{"formula": "CaCoCl5", "sg": "C2/c", "xc": "DFT (PBE)", "remark": "another spin order may be lower", "magnetic moment [μB/formula unit]": 0.77}
{"formula": "CdNi2Ce2", "sg": "P4/mbm", "xc": "DFT (PBE)", "net moment [μB/formula unit]": 0.00}
{"formula": "FeCuSe2", "sg": "P-42m", "xc": "AM05", "remark": "in its own antiferromagnetic order", "total spin moment per formula unit [μB]": 0.00}
{"formula": "RaBaCu4As4", "sg": "C2/m", "xc": "DFT (r2SCAN)", "magnetic moment [μB/formula unit]": 0.00}
{"formula": "Sc2SbTe", "sg": "R-3m", "xc": "r²SCAN+rVV10", "magnetic moment [μB/formula unit]": 0.00}
{"formula": "NiPdCo2", "sg": "Pmmm", "xc": "DFT-LDA", "remark": "another spin order may be lower", "magnetic moment [μB per formula unit]": 4.73}
{"formula": "Li4Ga3H12(BH4)", "sg": "Cm", "xc": "DFT (r2SCAN)", "net magnetic moment per formula unit [μB]": 0.00}
{"formula": "SnAgCoSb", "sg": "Pmn2_1", "xc": "AM05", "net moment [μB/formula unit]": 0.25}
{"formula": "V3LiN4", "sg": "Pnnm", "xc": "DFT (r2SCAN)", "magnetic moment [μB/formula unit]": 0.00}
{"formula": "W2B", "sg": "I4/mcm", "xc": "DFT (PBEsol)", "total magnetic moment [μB/formula unit]": 0.00}
{"formula": "Heusler GaMnCo2", "xc": "DFT (r2SCAN)", "magnetic moment per formula unit [μB]": 4.30}
{"formula": "Sc4B", "sg": "I4/mmm", "xc": "DFT (r2SCAN)", "net moment [μB/formula unit]": 0.9}